Compound  Symmetry  Case  Theory  Cubic-to-harmonic force ratio in percent at classical thermal displacements  Four-phonon percentage of the total scattering rate of heat-carrying phonons  Coherence contribution to lattice thermal conductivity in percent
Sr2CaMoO6  P21/c  300 K  DFT-r2SCAN  16  11  19
Ni5Ge3  C2/c  300 K  DFT-r2SCAN  20  18  37
half-Heusler TiRhSb  F-43m  at 300 K  DFT-r2SCAN  14  4  0.00
Sr3CaTe4  Cmmm  at 600 K  r²SCAN+rVV10  28  20  7
GaPSe2S2  P1  600 K  r²SCAN+rVV10  22  18  3
InGa3As4  P-43m  at 600 K  r²SCAN+rVV10  23  19  2
Ca2Ag3RuO6  C2/m  at 300 K  DFT-r2SCAN  18  26  4
Ba2ScGaO5  Imma  300 K  DFT-r2SCAN  17  12  15